Simulation summary

r²SCAN+rVV10 gives CuHgPCl in I41/amd a volume of the conventional unit cell of 1609 Å³ and a number of formula units Z of 16.
GGA-PBE gives orthorhombic IrSbTe in Pca2$_{1}$, #29 a volume of the conventional unit cell (12 atoms) of 272.8 Å³ and a volume per atom of 22.73 Å³.
PET-OMAD-S (machine-learned potential) predicts that trigonal SnSi$_{2}$Ge$_{3}$ in P3m1, #156 has a volume of the conventional unit cell of 141.0 Å³, a number of atoms in the cell of 6 and a volume per atom of 23.50 Å³.
BEEF-vdW predicts that FeCoAl2 in Fm-3m has a volume of the conventional unit cell (Z = 4) of 187.6 Å³.
r²SCAN+rVV10 predicts that rhombohedral vanadium monotelluride in R-3m, #166 has a volume of the conventional unit cell (hexagonal axes, 18 atoms) of 409.7 Å³.
PET-MAD-S 1.6 (machine-learned potential) predicts that trigonal GaAl$_{2}$N$_{3}$ in P-3m1, #164 has a volume of the conventional unit cell of 51.66 Å³ and a number of formula units Z of 1.
r²SCANh predicts that monoclinic Bi$_{2}$Ti$_{3}$O$_{9}$ in C2/c, #15 has a volume of the conventional unit cell of 695.0 Å³ and a number of atoms in the cell of 56.
rev-vdW-DF2 gives GeCl2 in C2/c a volume of the conventional unit cell (12 atoms) of 336.6 Å³.
GGA-PBEsol gives orthorhombic BAl$_{2}$N$_{3}$ in Cmc2$_{1}$, #36 a volume of the conventional unit cell (24 atoms) of 209.7 Å³.
GGA-PBE predicts that rhombohedral PdAu in R-3m, #166 has a volume of the conventional unit cell (hexagonal axes, 6 atoms) of 99.81 Å³ and a volume per atom of 16.64 Å³.
PET-OMat-S (machine-learned potential) gives hexagonal Ti$_{3}$C$_{2}$Si in P6$_{3}$/mmc, #194 a volume of the conventional unit cell (Z = 2) of 145.4 Å³.
RPBE gives tetragonal aluminium antimonide in P4/mmm, #123 a volume of the conventional unit cell of 45.83 Å³ and a number of atoms in the cell of 2.
GGA-PBE gives trigonal ZnMnS$_{2}$ in P3m1, #156 a volume of the conventional unit cell of 170.3 Å³ and a number of atoms in the cell of 8.
r²SCAN gives Y2AlGe2 in P4/mbm a volume of the conventional unit cell (Z = 2) of 210.8 Å³.
r²SCAN gives monoclinic Cu$_{2}$ZrTe$_{3}$ in C2/m, #12 a volume of the conventional unit cell of 610.8 Å³, a number of atoms in the cell of 24 and a volume per atom of 25.45 Å³.
r²SCAN gives tetragonal Ag$_{5}$Ni$_{4}$ in I4/mmm, #139 a volume of the conventional unit cell of 257.2 Å³ and a number of formula units Z of 2.
MACE-MPA-0 (machine-learned potential) predicts that Hg3SeTe2 in I-4m2 has a volume of the conventional unit cell (12 atoms) of 420.9 Å³.
CHGNet 0.3.0 (machine-learned potential) predicts that monoclinic gallium sesquioxide has a volume of the conventional unit cell of 219.1 Å³, a number of atoms in the cell of 20 and a volume per atom of 10.96 Å³.
r²SCAN gives MnCoP2 in Pmn21 a volume of the conventional unit cell (8 atoms) of 93.28 Å³.
GGA-PBEsol predicts that Zn4SeS3Br4 in P1 has a volume of the conventional unit cell of 289.0 Å³, a number of atoms in the cell of 12 and a volume per atom of 24.08 Å³.
PBE0+SOC gives Cd2Zn3S4Se in I-4m2 a volume of the conventional unit cell of 451.3 Å³ and a number of formula units Z of 2.
r²SCAN predicts that cubic V$_{2}$GaAl$_{20}$ in Fd-3m, #227 has a volume of the conventional unit cell (Z = 8) of 2964 Å³.
optB86b-vdW gives gamma-trisilicon tetranitride in Fd-3m, #227 a volume of the conventional unit cell (56 atoms) of 469.8 Å³ and a volume per atom of 8.390 Å³.
PET-OMat-S (machine-learned potential) gives monoclinic CrRu$_{2}$ in C2/m, #12 a volume of the conventional unit cell of 157.8 Å³ and a number of formula units Z of 4.